DFT results

Within r2SCAN, Rh₃Nb₂Mn in #123 (remark: not the ground state) is found to have a unit cell volume (6 atoms) of 91.04 Å³.